DFT results

DFT (r2SCAN) run on LiYMo2O8 (P-1) finished: bulk modulus B_0 = 52 GPa